{"compound": "2H-SnS₂", "system": "temperature: 600, doping: 20", "method": "r2SCAN's bands with HSE06's correction to the gap (with spin-orbit coupling)", "calculated band gap with spin-orbit coupling, negative for an overlap [eV]": 2.31}
{"compound": "Ba₂TiSnO₆", "space_group": "Fm3̄m, no. 225", "system": "temperature: 600, doping: 21", "method": "DFT (r2SCAN)", "calculated band gap with spin-orbit coupling, negative for an overlap [eV]": 4.36}
{"compound": "SrNd₃ON₃", "space_group": "P4/mmm, no. 123", "system": "temperature: 600, doping: 20", "method": "DFT (r2SCAN)", "remark": "4f levels left out", "calculated band gap with spin-orbit coupling, negative for an overlap [eV]": 0.25}
{"compound": "SrSiH₆", "space_group": "R3̄m, no. 166", "system": "temperature: 300, doping: 19", "method": "r2SCAN's bands with HSE06's correction to the gap (with spin-orbit coupling)", "calculated band gap with spin-orbit coupling, negative for an overlap [eV]": 2.98}